First-principles data

Formula	Space group	System	Method	Remark	Result
C4H8N10O6	P21/c	-	r²SCAN+rVV10	-	energy above hull 386 meV/atom; cohesive energy 4.37 eV/atom; density 1.91 g/cm³
Y2MnC2	Pnma	-	r²SCAN+SOC	-	orbital moments (spins along b, Mn) -0.004 μB
Na8P8O24·6H2O	P-1	-	r²SCAN	-	energy above hull 30 meV/atom; cohesive energy 4.55 eV/atom; density 2.21 g/cm³
Cu2SnTe3	Imm2	(001) in-plane biaxial strain of +1.6%	PET-MAD-S 1.6 (machine-learned potential)	-	volume 29.1 Å³/atom
ZrTaN3	Pnma	(100) surface	r²SCAN	-	surface ionization energy 5.67 eV
Sc4BiAs2	Cmcm	-	r²SCAN	-	quadrupole coupling size (As) 15.7 MHz; highest NQR line (As) 7.91 MHz
ordered Al0.25In0.75Br3	C2	(100) in-plane biaxial strain of +2.4%	PET-MAD-S 1.6+D3(BJ) (machine-learned potential)	-	energy relative to the unstrained cell 5.819 meV/atom; mean in-plane stress, positive in tension 1.241 GPa
Mn2GeO4	Pnma	-	r²SCAN+U	-	field gradient Vzz (Ge) 4.46 ×10²¹ V/m²; field gradient's asymmetry (Ge) 0.99; quadrupole coupling size (Ge) 21.1 MHz; highest NQR line (Ge) 3.22 MHz
Na4Ac3PuS8	R-3m	-	r²SCAN+rVV10 shifted to the HSE06 gap	-	calculated onset above band gap 0.30 eV; onset of direct absorption at 10 per μm 4.33 eV; direct absorption at 589 nm 0.00 per μm; efficiency of an ideal solar cell 0.5 μm thick by direct absorption 2.9 %
Ag3SCl	P2_1	-	r²SCAN	-	electron density of states mass 0.29 m_e; effective density of conduction states at 300 K 3.9e+18 per cm³; distance to the next conduction band 1.07 eV; hole mass 1.2 m_e; hole density of states mass 2.2 m_e; effective density of valence states at 300 K 8.4e+19 per cm³
ZrAg2	P6/mmm	-	r²SCAN	-	interband ε2 (0.5 eV) 30; interband ε2 (0.75 eV) 20; interband ε2 (1 eV) 17; interband ε2 (1.25 eV) 18; interband ε2 (1.5 eV) 30; interband ε2 (2 eV) 33
YPdP	P6_3/mmc	-	r²SCAN	-	field gradient Vzz (P) -2.79 ×10²¹ V/m²; field gradient's asymmetry (P) 0.00
C14H16CoN6O4S2	P-1	-	r²SCAN+rVV10	-	electrons per atom (filled shells, Co 3d) 7.2; band centre from the valence band top (filled shells, Co 3d) -1.86 eV; electrons per atom (filled shells, C 2p) 2.4; band centre from the valence band top (filled shells, C 2p) -5.72 eV; electrons per atom (filled shells, O 2p) 4.9; band centre from the valence band top (filled shells, O 2p) -4.91 eV
Ca2Ni6SnC	R-3m	-	MACE-MPA-0 (machine-learned potential)	-	bulk modulus 94 GPa
TlSc5S8	C2/m	-	r²SCAN shifted to the HSE06 gap	-	refractive index at long wavelengths 2.56; electronic permittivity 6.54; refractive index at 589 nm 2.77; birefringence at long wavelengths 0.107; birefringence at 589 nm 0.140; onset of direct absorption at 1 per μm 2.85 eV
SrY2GeN4	Cmcm	-	r²SCAN+SOC	-	undoped conductivity over relaxation time (900 K) 0.0013 ×10¹⁸ per Ω m s
RhCuPt3	I4mm	-	r²SCAN	-	density 17.17 g/cm³; mean distance to the nearest neighbour 2.647 Å; lattice constant a 3.286 Å; lattice constant c 13.47 Å; mean distance from the Pt site to its 10 nearest neighbours 2.690 Å
YZrCo	P2_1/m	-	r²SCAN	-	calculated band gap 0.00 eV
La2Au4GeSi3	P-4m2	-	HSE	-	calculated band gap 0.00 eV
cubic ReO3	-	-	r²SCAN	-	electrons per atom (filled shells, Re 5d) 4.1; band centre from the Fermi level (filled shells, Re 5d) -6.06 eV; electrons per atom (filled shells, O 2p) 4.8; band centre from the Fermi level (filled shells, O 2p) -4.92 eV
C8H8Ag2N6O7S	Cc	-	r²SCAN+rVV10	-	electron mass within layers 11 m_e; electron density of states mass 8.8 m_e; effective density of conduction states at 300 K 6.5e+20 per cm³; distance to the next conduction band 0.00 eV; hole mass 41 m_e; hole mass within layers 38 m_e
CuHf2F11	C2/c	-	r²SCAN	-	elastic constant (C46) -5.2 GPa
ordered Cd0.75Hg0.25S0.25Te0.75	P3m1	uniaxial [11-20] strain of -1%	SOGGA11-X	-	calculated smallest direct gap 2.071 eV; energy relative to the unstrained cell 0.498 meV/atom; uniaxial stress, positive in tension -0.446 GPa
BaAu2SnS4	I222	electron transport	r²SCAN+SOC	The undoped crystal's own electrons and holes change the coefficient by 10 μV/K or more up to 10¹⁸ per cm³ at 900 K, and the second set's often at heavier doping and lower temperature too. Those values hang on the gap, and on giving electrons and holes the same relaxation time. r2SCAN usually makes a gap too narrow. HSE06 gives these bands a gap of 1.46 eV	Seebeck coefficient at 300 K (doping 1e+18 per cm³) -382 μV/K; Seebeck coefficient at 300 K (doping 1e+19 per cm³) -193 μV/K; Seebeck coefficient at 300 K (doping 1e+20 per cm³) -57 μV/K; Seebeck coefficient at 300 K (doping 1e+21 per cm³) -42 μV/K
Co3Pt5	Pmm2	-	PBEsol+DMFT	-	largest lasting moment of a d shell in the paramagnet 1.444 μB; largest instantaneous moment of a d shell 1.862 μB; mass enhancement of the quasiparticles 2.785
CaAl2Si2-type BaCd2As2	-	As self-interstitial	r²SCAN+rVV10 with HSE06 band edges	further charges may be stable	unpaired electrons (charge +3) 0.00; unpaired electrons (charge +2) 1; unpaired electrons (charge +1) 0.00; unpaired electrons (charge 0) 1; unpaired electrons (charge -1) 0.00
SrMg2ReN4	Pmn21	-	r²SCAN	-	electrons per atom (filled shells, Re 5d) 4.5; band centre from the valence band top (filled shells, Re 5d) -6.19 eV; electrons per atom (filled shells, N 2p) 4.5; band centre from the valence band top (filled shells, N 2p) -4.80 eV
Sc4AgInAl2	R-3m	-	r²SCAN	-	absorption of a small sphere in water (400 to 700 nm) 17 μm²/μm³; absorption of a small sphere in water (700 to 1350 nm) 4.5 μm²/μm³
BaSrH3Br	P3m1	-	r²SCAN	-	distance to the next valence band 2.45 eV
Ag2SiO3 (001) on hexagonal CdSe (10-10)	-	-	r²SCAN+rVV10	-	work of separation 1.29 J/m²; shortest distance across 2.15 Å; interface dipole 0.163 eV
RhIrZnGe	F-43m	-	r²SCAN	-	plasma frequency 4.87 eV; rms Fermi velocity 5.21 ×10⁵ m/s; resistivity times mean free path 14.1 ×10⁻¹⁶ Ω m²
Pd2ZrO6	P-31m	T = 600 K	r²SCAN	-	cubic forces at classical thermal displacements percent of harmonic 19; four phonon percent of heat carrying phonons scattering 7; tunnelling percent of conductivity 3